{"compound": "NiPtW", "space_group": "No. 107", "method": "r2SCAN", "unit cell volume (6 atoms) [Å³]": 82.86}
{"compound": "AgBa2Li3Y2", "space_group": "No. 107", "method": "r2SCAN", "unit cell volume (16 atoms) [Å³]": 501.9, "volume per atom [Å³]": 31.37}
{"compound": "BNi3OsTa3", "space_group": "No. 63", "method": "PBE", "unit cell volume [Å³]": 422.1, "number of atoms in the cell": 32}
{"compound": "GeNb2SiTa2", "space_group": "No. 99", "method": "BEEF-vdW", "unit cell volume [Å³]": 103.0, "number of formula units Z": 1}
{"compound": "As2Na4Zn", "space_group": "No. 166", "method": "PBEsol", "unit cell volume (hexagonal axes) [Å³]": 557.3, "number of formula units Z": 3, "volume per atom [Å³]": 26.54}
{"compound": "Cs6O4Ta", "space_group": "No. 20", "method": "r2SCAN+rVV10", "unit cell volume (44 atoms) [Å³]": 2014}
{"compound": "NbRh2Ti3", "space_group": "No. 123", "method": "r2SCAN", "unit cell volume [Å³]": 93.24, "number of formula units Z": 1, "volume per atom [Å³]": 15.54}
{"compound": "Br3In", "space_group": "No. 12", "method": "PBE+D3(BJ)", "unit cell volume [Å³]": 503.7, "number of atoms in the cell": 16}